## PtGaSi (Cmce)
r2SCAN results
volume of the conventional unit cell (Z = 8): 383.5 Å³
volume per atom: 15.98 Å³

## GaAl$_5$AsP$_5$ (Pmm2)
GFN1-xTB (tight binding) results
volume of the conventional unit cell: 258.8 Å³
number of formula units Z: 1